Formula, Symmetry, Method, Result
TaMo3, Cmmm, rev-vdW-DF2, unit-cell volume (Z = 2) 129.9 Å³
monoclinic titanium manganese oxide (Ti₃MnO₈), Cm, PET-OMat-S (machine-learned potential), unit cell volume (24 atoms) 287.9 Å³
hexagonal AgCl₆CrCs₂, -, r2SCAN+U, "unit cell volume (hexagonal axes, 60 atoms) 1682 Å³"
monoclinic Bi₂Br₂O₄Pb, C2/c, r2SCAN+rVV10, volume of the unit cell 676.1 Å³; number of atoms in the cell 36
Zr7C3O6, P-31m, r2SCAN, conventional cell volume (16 atoms) 215.8 Å³
Ge2STe, Pmc21, PBEsol, unit cell volume 232.3 Å³; number of formula units Z 2
tetragonal Br₂Cl₄Cs₂Ir, I4/mmm, r2SCAN, cell volume V (18 atoms) 565.3 Å³; volume per atom 31.41 Å³
cubic antiperovskite Ca₃NP, -, r2SCAN+rVV10, cell volume 103.7 Å³; number of formula units Z 1
hexagonal Ti-Pt compound Ti₅Pt₃, P6₃/mcm, PBEsol, cell volume V (16 atoms) 255.5 Å³
CsTh2TeSe2, P-3m1, r2SCAN, unit-cell volume (6 atoms) 201.7 Å³
monoclinic S₃Se₂TeTl₃Y₃, Cm, PBEsol, unit cell volume 654.6 Å³; number of atoms in the cell 24
orthorhombic potassium strontium phosphide (KSrP), Pnma, r2SCAN+rVV10, unit cell volume (12 atoms) 376.1 Å³
TaNb3Co4Si4, P-43m, LDA, cell volume 170.1 Å³; number of atoms in the cell 12
zinc-blende CdSe, F-43m, PET-OMAD-S+D3(BJ) (machine-learned potential), unit cell volume 218.0 Å³; number of atoms in the cell 8
orthorhombic Ru-Au compound RuAu, Fddd, WC, volume of the unit cell 243.7 Å³; number of atoms in the cell 16
orthorhombic Sc-Pd-Cu-Au compound Sc₂Pd₂CuAu, Amm2, r2SCAN+SOC, unit cell volume (Z = 2) 200.9 Å³
hexagonal Mg-Au-Bi compound MgAuBi, P6₃/mmc, SCAN, unit cell volume (Z = 2) 133.6 Å³
Sr4GeSeTe4, R3m, PW91, unit-cell volume (hexagonal axes) 1032 Å³; number of atoms in the cell 30; volume per atom 34.41 Å³
cubic calcium pyrotantalate, Fd3̄m, r2SCAN, volume of the unit cell 1136 Å³; number of atoms in the cell 88
rhombohedral copper iron gold oxide (Cu₃Fe₄AuO₈), R3̄m, r2SCAN+U, volume of the conventional unit cell (hexagonal axes) 560.6 Å³; number of atoms in the cell 48; volume per atom 11.68 Å³
cubic Cr-Pd compound Cr₃Pd, Pm3̄n, PET-OMat-S (machine-learned potential), volume of the unit cell (8 atoms) 106.6 Å³
η-TiNi3, P63/mmc, r2SCANh, volume of the conventional unit cell 180.2 Å³; number of formula units Z 4
monoclinic potassium zinc oxide (K₄ZnO₃), C2/m, r2SCAN, conventional cell volume (Z = 4) 658.9 Å³
MgSiF6, Fm-3m, LDA, unit cell volume 382.0 Å³; number of atoms in the cell 32; volume per atom 11.94 Å³